Calculated properties

Calculations on AlGaTh in No. 187 with DFT-r2SCAN yield an electric field gradient V_zz at Th of 6.14 ×10²¹ V/m², an EFG asymmetry (Th) of 0.00, a modulus of the thorium nuclear quadrupole coupling e²Qq/h of 462 MHz, a max. NQR freq. (Th) of 139 MHz, an electric field gradient V_zz at Ga of -0.51 ×10²¹ V/m² and an EFG asymmetry (Ga) of 0.00.

With r2SCAN+U, we obtain for Cs2NpBr4F2 in C2/m an electric field gradient V_zz at Cs of 4.07 ×10²¹ V/m², an EFG asymmetry (Cs) of 0.39, a modulus of the cesium nuclear quadrupole coupling e²Qq/h of 0.337 MHz, a max. NQR freq. (Cs) of 0.071 MHz, an electric field gradient V_zz at Br of 11.7 ×10²¹ V/m² and an EFG asymmetry (Br) of 0.54.

With r2SCAN+rVV10, we obtain for HeAs2O3 in Fd-3m an electric field gradient V_zz at O of 12.1 ×10²¹ V/m², an EFG asymmetry (O) of 0.70, a modulus of the oxygen nuclear quadrupole coupling e²Qq/h of 7.50 MHz and a max. NQR freq. (O) of 2.08 MHz.

Calculations on NbHfCAs in No. 187 with DFT-r2SCAN yield an electric field gradient V_zz at Hf of 1.21 ×10²¹ V/m², an EFG asymmetry (Hf) of 0.00, a modulus of the hafnium nuclear quadrupole coupling e²Qq/h of 98.8 MHz, a max. NQR freq. (Hf) of 21.2 MHz, an electric field gradient V_zz at Nb of -1.75 ×10²¹ V/m² and an EFG asymmetry (Nb) of 0.00.

With DFT-r2SCAN, we obtain for SnGa₄In₂ in No. 65 an electric field gradient V_zz at In of 2.91 ×10²¹ V/m², an EFG asymmetry (In) of 0.62, a modulus of the indium nuclear quadrupole coupling e²Qq/h of 54.3 MHz, a max. NQR freq. (In) of 8.77 MHz, an electric field gradient V_zz at Sn of 3.61 ×10²¹ V/m² and an EFG asymmetry (Sn) of 0.53.

With DFT-r2SCAN, we obtain for ZnSc₂YO in No. 123 an electric field gradient V_zz at Zn of 1.34 ×10²¹ V/m², an EFG asymmetry (Zn) of 0.00, a modulus of the zinc nuclear quadrupole coupling e²Qq/h of 3.95 MHz, a max. NQR freq. (Zn) of 1.19 MHz, an electric field gradient V_zz at O of -0.95 ×10²¹ V/m² and an EFG asymmetry (O) of 0.00.

With DFT-r2SCAN, we obtain for CsAcZnO3 in P21/m an electric field gradient V_zz at Cs of -8.23 ×10²¹ V/m², an EFG asymmetry (Cs) of 0.41, a modulus of the cesium nuclear quadrupole coupling e²Qq/h of 0.683 MHz, a max. NQR freq. (Cs) of 0.144 MHz, an electric field gradient V_zz at Zn of -10.5 ×10²¹ V/m² and an EFG asymmetry (Zn) of 0.71.

With DFT-r2SCAN, we obtain for AlZnPt₂Ca in No. 119 an electric field gradient V_zz at Ca of 3.07 ×10²¹ V/m², an EFG asymmetry (Ca) of 0.00, a modulus of the calcium nuclear quadrupole coupling e²Qq/h of 3.03 MHz, a max. NQR freq. (Ca) of 0.649 MHz, an electric field gradient V_zz at Zn of 1.19 ×10²¹ V/m² and an EFG asymmetry (Zn) of 0.00.

Calculations on Ga₃Ir₂RhZr₃ in No. 189 with DFT-r2SCAN yield an electric field gradient V_zz at Zr of 4.78 ×10²¹ V/m², an EFG asymmetry (Zr) of 0.27, a modulus of the zirconium nuclear quadrupole coupling e²Qq/h of 20.3 MHz, a max. NQR freq. (Zr) of 6.02 MHz, an electric field gradient V_zz at Rh of 9.86 ×10²¹ V/m² and an EFG asymmetry (Rh) of 0.00.

With DFT-r2SCAN, we obtain for Pd5Au4In in P4/mmm an electric field gradient V_zz at In of 2.00 ×10²¹ V/m², an EFG asymmetry (In) of 0.00, a modulus of the indium nuclear quadrupole coupling e²Qq/h of 37.4 MHz and a max. NQR freq. (In) of 6.23 MHz.

With DFT-r2SCAN, we obtain for In₂Mg₂Ca₂Sr in No. 166 an electric field gradient V_zz at In of 3.29 ×10²¹ V/m², an EFG asymmetry (In) of 0.00, a modulus of the indium nuclear quadrupole coupling e²Qq/h of 61.4 MHz and a max. NQR freq. (In) of 10.2 MHz.

Calculations on Ga₂ZnAu₂La in No. 164 with DFT-r2SCAN yield an electric field gradient V_zz at La of -1.38 ×10²¹ V/m², an EFG asymmetry (La) of 0.00, a modulus of the lanthanum nuclear quadrupole coupling e²Qq/h of 6.86 MHz, a max. NQR freq. (La) of 1.47 MHz, an electric field gradient V_zz at Zn of 0.54 ×10²¹ V/m² and an EFG asymmetry (Zn) of 0.00.

Calculations on ordered YAs₀.₈P₀.₂ in No. 87 with DFT-r2SCAN yield an electric field gradient V_zz at As of 0.40 ×10²¹ V/m², an EFG asymmetry (As) of 0.17, a modulus of the arsenic nuclear quadrupole coupling e²Qq/h of 3.02 MHz, a max. NQR freq. (As) of 1.52 MHz, an electric field gradient V_zz at P of 0.36 ×10²¹ V/m² and an EFG asymmetry (P) of 0.00.

With DFT-r2SCAN, we obtain for GaCa₃N₃ in No. 176 an electric field gradient V_zz at Ca of 4.56 ×10²¹ V/m², an EFG asymmetry (Ca) of 0.08, a modulus of the calcium nuclear quadrupole coupling e²Qq/h of 4.50 MHz, a max. NQR freq. (Ca) of 0.964 MHz, an electric field gradient V_zz at Ga of 20.1 ×10²¹ V/m² and an EFG asymmetry (Ga) of 0.00.

With DFT-r2SCAN, we obtain for IrNi₂Co in No. 10 an electric field gradient V_zz at Co of 4.22 ×10²¹ V/m², a modulus of the cobalt nuclear quadrupole coupling e²Qq/h of 42.8 MHz and a max. NQR freq. (Co) of 9.11 MHz.

Calculations on AlPbCsSe₃ in No. 63 with r2SCAN+rVV10 yield an electric field gradient V_zz at Cs of 4.88 ×10²¹ V/m², an EFG asymmetry (Cs) of 0.83, a modulus of the cesium nuclear quadrupole coupling e²Qq/h of 0.405 MHz, a max. NQR freq. (Cs) of 0.080 MHz, an electric field gradient V_zz at Pb of 14.5 ×10²¹ V/m² and an EFG asymmetry (Pb) of 0.07.

With DFT-r2SCAN, we obtain for DyNiAl4 in Cmcm an electric field gradient V_zz at Ni of -1.91 ×10²¹ V/m², an EFG asymmetry (Ni) of 0.95, a modulus of the nickel nuclear quadrupole coupling e²Qq/h of 7.47 MHz and a max. NQR freq. (Ni) of 4.26 MHz.

With DFT-r2SCAN, we obtain for Sc₄BaO₆ in No. 63 an electric field gradient V_zz at Ba of -11.6 ×10²¹ V/m², an EFG asymmetry (Ba) of 0.50, a modulus of the barium nuclear quadrupole coupling e²Qq/h of 66.2 MHz and a max. NQR freq. (Ba) of 34.5 MHz.

Calculations on MgLi₆Br₂Cl₆ in No. 225 with DFT-r2SCAN yield an electric field gradient V_zz at Li of 0.00 ×10²¹ V/m², an electric field gradient V_zz at Mg of 0.00 ×10²¹ V/m², an electric field gradient V_zz at Br of 0.00 ×10²¹ V/m², an electric field gradient V_zz at Cl of 0.53 ×10²¹ V/m², an EFG asymmetry (Cl) of 0.00 and a modulus of the chlorine nuclear quadrupole coupling e²Qq/h of 1.04 MHz.

Calculations on RhLaAsN in No. 129 with DFT-r2SCAN yield an electric field gradient V_zz at La of -11.1 ×10²¹ V/m², an EFG asymmetry (La) of 0.00, a modulus of the lanthanum nuclear quadrupole coupling e²Qq/h of 55.5 MHz, a max. NQR freq. (La) of 11.9 MHz, an electric field gradient V_zz at Rh of -4.38 ×10²¹ V/m² and an EFG asymmetry (Rh) of 0.00.

With DFT-r2SCAN, we obtain for AgZnAl in Imm2 an electric field gradient V_zz at Ag of -5.27 ×10²¹ V/m², an EFG asymmetry (Ag) of 0.03, an electric field gradient V_zz at Zn of -2.80 ×10²¹ V/m², an EFG asymmetry (Zn) of 0.79, a modulus of the zinc nuclear quadrupole coupling e²Qq/h of 8.25 MHz and a max. NQR freq. (Zn) of 2.26 MHz.

Calculations on CrIn₄Cl₇ in No. 12 with r2SCAN+U+rVV10 yield an electric field gradient V_zz at Cr of -3.55 ×10²¹ V/m², an EFG asymmetry (Cr) of 0.27, a modulus of the chromium nuclear quadrupole coupling e²Qq/h of 12.9 MHz and a max. NQR freq. (Cr) of 6.52 MHz.

With DFT-r2SCAN, we obtain for Ga₄NiSr in No. 63 an electric field gradient V_zz at Sr of 3.39 ×10²¹ V/m², an EFG asymmetry (Sr) of 0.53, a modulus of the strontium nuclear quadrupole coupling e²Qq/h of 25.0 MHz, a max. NQR freq. (Sr) of 4.07 MHz, an electric field gradient V_zz at Ni of -1.33 ×10²¹ V/m² and an EFG asymmetry (Ni) of 0.36.

Calculations on InPd₁₂Y₄ in No. 229 with DFT-r2SCAN yield an electric field gradient V_zz at Y of 0.45 ×10²¹ V/m², an EFG asymmetry (Y) of 0.00 and an electric field gradient V_zz at In of 0.00 ×10²¹ V/m².

With DFT-r2SCAN, we obtain for As₃P in No. 25 an electric field gradient V_zz at P of 2.46 ×10²¹ V/m² and an EFG asymmetry (P) of 0.86.

With DFT-r2SCAN, we obtain for Ru₅V₂HfB₂ in No. 127 an electric field gradient V_zz at Hf of -2.86 ×10²¹ V/m², an EFG asymmetry (Hf) of 0.10, a modulus of the hafnium nuclear quadrupole coupling e²Qq/h of 233 MHz, a max. NQR freq. (Hf) of 49.8 MHz, an electric field gradient V_zz at V of 1.43 ×10²¹ V/m² and an EFG asymmetry (V) of 0.84.

Calculations on MgCuSi₂O₆ in No. 15 with r2SCAN+U yield an electric field gradient V_zz at Cu of 23.6 ×10²¹ V/m², an EFG asymmetry (Cu) of 0.19, a modulus of the copper nuclear quadrupole coupling e²Qq/h of 126 MHz, a max. NQR freq. (Cu) of 63.2 MHz, an electric field gradient V_zz at Mg of -3.63 ×10²¹ V/m² and an EFG asymmetry (Mg) of 0.08.

Calculations on W₅V₄Nb in No. 123 with DFT-r2SCAN yield an electric field gradient V_zz at Nb of -0.02 ×10²¹ V/m².

Calculations on ordered Cs₀.₇₅Na₀.₂₅O₂ in No. 121 with DFT-r2SCAN yield an electric field gradient V_zz at Na of -0.74 ×10²¹ V/m², an EFG asymmetry (Na) of 0.05, a modulus of the sodium nuclear quadrupole coupling e²Qq/h of 1.85 MHz and a max. NQR freq. (Na) of 0.928 MHz.

With DFT-r2SCAN, we obtain for InMg₂ in No. 2 an electric field gradient V_zz at In of 3.26 ×10²¹ V/m², an EFG asymmetry (In) of 0.31, a modulus of the indium nuclear quadrupole coupling e²Qq/h of 60.9 MHz and a max. NQR freq. (In) of 10.1 MHz.

Calculations on GaSiTe in No. 166 with r2SCAN+rVV10 yield an electric field gradient V_zz at Ga of -8.71 ×10²¹ V/m², an EFG asymmetry (Ga) of 0.00, a modulus of the gallium nuclear quadrupole coupling e²Qq/h of 36.0 MHz, a max. NQR freq. (Ga) of 18.0 MHz, an electric field gradient V_zz at Si of -0.70 ×10²¹ V/m² and an EFG asymmetry (Si) of 0.00.

With r2SCAN+rVV10, we obtain for lanthanum diiodide in No. 139 an electric field gradient V_zz at La of 5.69 ×10²¹ V/m², an EFG asymmetry (La) of 0.00, a modulus of the lanthanum nuclear quadrupole coupling e²Qq/h of 28.3 MHz, a max. NQR freq. (La) of 6.07 MHz, an electric field gradient V_zz at I of -3.47 ×10²¹ V/m² and an EFG asymmetry (I) of 0.00.